When triclinic Rh7Te10 [P-1, No. 2] is calculated with r2SCAN+rVV10, the unit-cell volume (34 atoms) is 758.5 Å³ and the volume per atom is 22.31 Å³.
We ran SevenNet-l3i5 (machine-learned potential) on AlIn3N4 [Pm-3m] and found that its unit-cell volume is 97.13 Å³ and its number of formula units Z is 1.
When tetragonal YRu2P2 [I4/mmm, No. 139] is calculated with optB88-vdW, the conventional cell volume (10 atoms) is 158.3 Å³.
We ran DFT-PBE on WC-type MoN and found that its unit cell volume is 20.33 Å³, its number of atoms in the cell is 2 and its volume per atom is 10.16 Å³.
When PO2 [Im-3] is calculated with rVV10, the volume of the conventional unit cell (36 atoms) is 538.7 Å³ and the volume per atom is 14.96 Å³.
We ran DFT-PBEsol on YInGa2N4 [R3m] and found that its volume of the conventional unit cell (hexagonal axes, Z = 3) is 274.7 Å³ and its volume per atom is 11.45 Å³.
When orthorhombic IrGe [Pnma, No. 62] is calculated with DFT-PBEsol, the unit cell volume (8 atoms) is 123.6 Å³.
When Pd3Sn7Sb2 [P-3m1] is calculated with DFT-r2SCAN, the cell volume V is 294.4 Å³ and the number of formula units Z is 1.